DFT (PBEsol) predicts that the Mn-Co-Pt-Al compound MnCoPtAl (#216) has a bulk modulus of 203 GPa.
r2SCAN meta-GGA predicts that the 121Sb Mössbauer spectrum of RhGeSbO$_6$ (#163) has an isomer shift against InSb (Sb) of 7.61 mm/s, a quadrupole coupling (Sb) of -2.76 mm/s, a field gradient Vzz (Sb) of 6.29 ×10²¹ V/m² and a field gradient's asymmetry (Sb) of 0.00.
HSE06 hybrid DFT predicts that K$_3$PuSb$_2$Se$_6$ (#12) has a calculated band gap of 2.0 eV.
LAK gives the Mo-Co-Al compound MoCo$_4$Al$_5$ (#123) (remark: doubtful: it includes the strain energy of another functional's geometry) an energy of formation of -0.3 eV per atom.